Crystal	Space group	Functional	Result
ZrTaSe4	P2/m	r²SCAN+rVV10	interlayer sliding barrier 2.80 meV/Å²; barrier height for layer gliding (at the higher-barrier gap where there are two) 2.80 meV/Å²
3R-TaSe2	R3m	r²SCAN+rVV10	interlayer sliding barrier 1.54 meV/Å²
TaSeS	P3m1	rev-vdW-DF2	interlayer sliding barrier 1.28 meV/Å²; barrier height for layer gliding (at the higher-barrier gap where there are two) 1.58 meV/Å²
AgBiI4	P2/m	r²SCAN+rVV10	interlayer sliding barrier 1.41 meV/Å²
La2GeI2	P3m1	r²SCAN+rVV10	interlayer sliding barrier 1.17 meV/Å²
BSe	R-3m	r²SCAN+D4	interlayer sliding barrier 1.52 meV/Å²; barrier height for layer gliding (at the higher-barrier gap where there are two) 1.52 meV/Å²
TiS2	P63mc	r²SCAN+D4	interlayer sliding barrier 0.93 meV/Å²; barrier height for layer gliding (at the higher-barrier gap where there are two) 0.93 meV/Å²
V4O3F2	P-3m1	r²SCAN+U+rVV10	interlayer sliding barrier 5.06 meV/Å²; barrier height for layer gliding (at the higher-barrier gap where there are two) 5.06 meV/Å²
Al2GeTe4	R-3m	r²SCAN+rVV10	interlayer sliding barrier 1.48 meV/Å²
La3PtTeI2	R3m	optB86b-vdW	interlayer sliding barrier 1.39 meV/Å²; barrier height for layer gliding (at the higher-barrier gap where there are two) 1.39 meV/Å²
TiSe3	P21/m	r²SCAN+rVV10	interlayer sliding barrier 2.12 meV/Å²; barrier height for layer gliding (at the higher-barrier gap where there are two) 2.12 meV/Å²
ordered Ta2Se0.5S0.5	P4mm	rev-vdW-DF2	interlayer sliding barrier 12.15 meV/Å²
GeTe	Pnma	r²SCAN+D4	interlayer sliding barrier 3.16 meV/Å²
TiBr	R-3m	r²SCAN+rVV10	interlayer sliding barrier 1.11 meV/Å²
ZrTaS4	P2/m	r²SCAN+rVV10	interlayer sliding barrier 2.63 meV/Å²; barrier height for layer gliding (at the higher-barrier gap where there are two) 2.63 meV/Å²
ThS2	P63mc	r²SCAN+D4	interlayer sliding barrier 1.99 meV/Å²; barrier height for layer gliding (at the higher-barrier gap where there are two) 1.99 meV/Å²